DFT results

- NiP₂ (space group Pnnm): r2SCAN meta-GGA reflectance (450 nm) 56 %, reflectance (550 nm) 54 %, reflectance (633 nm) 56 %, reflectance (650 nm) 55 %
- CaGeO₃ (space group P-1), Li incorporated on the Ca sublattice (LiCa), site 2i at 0.28 0.89 0.87: r²SCAN with HSE06 band edges zero phonon line (electron capture at charge 0) 3.54 eV, relaxation energy (electron capture at charge 0) 1.70 eV, mean phonon energy (electron capture at charge 0) 51 meV, lower bound on the Huang Rhys factor (electron capture at charge 0) 33.3, classical barrier to nonradiative capture (electron capture at charge 0) 0.50 eV, emission peak if radiative (electron capture at charge 0) 1.84 eV
- LaRu₂Sn₂Y (space group Cm): r2SCAN meta-GGA plasma frequency 1.73 eV, rms Fermi velocity 2.93 ×10⁵ m/s, resistivity times mean free path 54.4 ×10⁻¹⁶ Ω m², lowest plasma frequency 1.40 eV, highest plasma frequency 2.11 eV, resistivity times mean free path along best axis 41.8 ×10⁻¹⁶ Ω m²
- non-crystalline (HfO₂)₀.₈₃₅(Y₂O₃)₀.₀₉₉(SiO₂)₀.₀₆₆: r2SCAN meta-GGA (remark: a learned potential made the glass) static dielectric constant 18.061
- As₂BaCa₂O₈ (space group R-3): r2SCAN meta-GGA mean linear thermal expansion at 300 K in the full quasi-harmonic approximation by r2SCAN 17.1 10⁻⁶/K, share of the positive part of the expansion at 300 K that modes with a negative Grüneisen parameter cancel, by r2SCAN 0.00 %, lowest thermal expansion in any direction at 300 K by r2SCAN 10.9 10⁻⁶/K, highest thermal expansion in any direction at 300 K by r2SCAN 23.1 10⁻⁶/K
- Cu₃Ge₄RhY₂ (space group P-4m2): r2SCAN meta-GGA nearest neighbours (Cu–Ge) 2.35 Å, nearest neighbours (Rh–Ge) 2.45 Å, nearest neighbours (Y–Cu) 3.14 Å
- AgAuIn₄ (space group P4/mmm): DFT (PBEsol) density of states within about 0.4 eV of the Fermi level 0.334 states/eV per atom
- Am (space group Fm-3m): r2SCAN meta-GGA nearest neighbours (Am–Am) 3.63 Å
- low-temperature 4H-MnO₃Sr, at 600 K: r²SCAN+U frequency below which heat is carried in 100 nm grains (50%) 152 cm-1, frequency below which heat is carried in 100 nm grains (90%) 497 cm-1
- B₆CaO₁₈Sr₆Zr (space group R-3), Al incorporated on the Zr sublattice (AlZr): r²SCAN with HSE06 band edges (remark: further charges may be stable) emission width at 300 K (electron capture at charge 0) 0.82 eV
- Pt (111) deposited on Al-ended LiAlO₂ (101): r²SCAN+rVV10 spacing 1.90 Å
- As₄MnRh₃ (space group Pm): MACE-MPA-0 (machine-learned potential) shear modulus (Hill average) 62.35 GPa, Young's modulus (Hill average) 159.1 GPa, Poisson's ratio (Hill average) 0.276, longitudinal speed of sound in a polycrystal 4.812 km/s, transverse speed of sound in a polycrystal 2.676 km/s, elastic Debye temperature 353.5 K